Calculations on Zr₂CBi (P6₃/mmc) with r2SCAN yield a total magnetic moment of 0.00 μB/formula unit. With r2SCAN, we obtain for UNiAs₂ (P4/nmm) a magnetic moment per formula unit of 0.00 μB. Calculations on Sr2N (R-3m) with r2SCAN yield a total spin moment of 0.00 μB/formula unit. Calculations on ScNi₅ (P6₃mc) with r2SCAN yield a total magnetic moment per formula unit of 2.08 Bohr magnetons. With r2SCAN, we obtain for cubic ytterbium(II) fluoride a magnetic moment of 0.00 μB/formula unit. With rev-vdW-DF2, we obtain for FePd2Ni6 (C2/m) a magnetic moment of 7.28 μB/formula unit. With r²SCAN+rVV10, we obtain for CaLu₂Se₄ (I4₁/amd) a net magnetic moment of 0.00 μB per formula unit. Calculations on gadolinium monosilicide (Pnma) with vdW-DF-cx (remark: in its own antiferromagnetic order) yield a net magnetic moment of 0.00 μB per formula unit. Calculations on La20Cu9O40 (P-1) with r2SCAN yield a total spin moment of 0.00 μB per formula unit. With LDA, we obtain for RuFe₂Ni (P4/mmm) (remark: another spin order may be lower) a net moment per formula unit of 6.00 μB. Calculations on BeSiP2 (C222) with r2SCAN yield a magnetic moment of 0.00 μB/formula unit. With r2SCAN, we obtain for AgCdF6 (P-1) a net moment per formula unit of 0.00 μB. With r2SCAN, we obtain for K₈SnSb₄ (Fd-3m) a total spin moment per formula unit of 0.00 μB. Calculations on RbLi₂AuSi₄ (Pmmn) with r²SCAN+rVV10 yield a magnetic moment of 0.00 μB per formula unit. With r²SCAN+rVV10, we obtain for AgBiP₂S₆ (P-1) a magnetic moment of 0.00 μB per formula unit. Calculations on Ag2CdSiSeS3 (Cm) with r2SCAN yield a total magnetic moment per formula unit of 0.00 μB. Calculations on Fr₄PtO₄ (I4/m) with r²SCAN+rVV10 yield a total magnetic moment of 2.00 μB/formula unit. With r2SCAN, we obtain for Nb₇Mo (P-6m2) a magnetic moment of 0.00 μB per formula unit. With optB88-vdW, we obtain for TaSeS (P3m1) a net magnetic moment of 0.00 μB/formula unit. Calculations on manganese(III) fluoride (I4₁/a) with r²SCAN+U+rVV10 yield a total magnetic moment of 4.0 μB per formula unit. With LDA, we obtain for RuCoAl (Cmcm) (remark: another spin order may be lower) a magnetic moment of 1.80 μB per formula unit. Calculations on Ni₇In₂GaN₂ (Amm2) with revTPSS yield a total magnetic moment of 0.00 μB/formula unit. Calculations on Mg3Ag12Cd3Al2 (R32) with PBEsol yield a total spin moment of 0.00 μB per formula unit. Calculations on radium carbonate (P6₃mc) with HSE06 yield a total spin moment per formula unit of 0.00 μB.